First-principles data

1. ZnAgSb (Aem2, orthorhombic): DFT-r2SCAN average interband contribution to Im(ε) in the 800–2500 nm range 9.4
2. W2CrAl (Immm): DFT-r2SCAN average interband contribution to Im(ε) in the 800–2500 nm range 31
3. TiTaW14 (Cmmm): DFT-r2SCAN average interband contribution to Im(ε) in the 800–2500 nm range 35
4. ZrSi₂ (Pnma, orthorhombic): DFT-r2SCAN average interband contribution to Im(ε) in the 800–2500 nm range 39
5. InAgCa₄N₂ (Amm2, orthorhombic): DFT-r2SCAN average interband contribution to Im(ε) in the 800–2500 nm range 16
6. NiZr₆Sb₂ (P6̄2m, hexagonal): DFT-r2SCAN average interband contribution to Im(ε) in the 800–2500 nm range 33
7. Y3Ni4B4N3 (I4/mmm): DFT-r2SCAN average interband contribution to Im(ε) in the 800–2500 nm range 13
8. LaY3Se4 (Pm-3m): r²SCAN+rVV10 average interband contribution to Im(ε) in the 800–2500 nm range 2.7
9. Sr2CaAuN (P4/mmm): r²SCAN+rVV10 average interband contribution to Im(ε) in the 800–2500 nm range 15
10. CuMgSi (C2/m, monoclinic): DFT-r2SCAN average interband contribution to Im(ε) in the 800–2500 nm range 21
11. BaCu2Ge2 (I4/mmm): DFT-r2SCAN average interband contribution to Im(ε) in the 800–2500 nm range 12
12. Ca4GaSnN2 (Amm2): DFT-r2SCAN average interband contribution to Im(ε) in the 800–2500 nm range 10